## monoclinic Mg4GeS6 (Cc, no. 9)
r2SCAN shifted to the HSE06 gap results
refractive index at 589 nm (at 20° from c): 2.16
refractive index at 589 nm (at 40° from a): 2.18
refractive index at 589 nm (along b): 2.19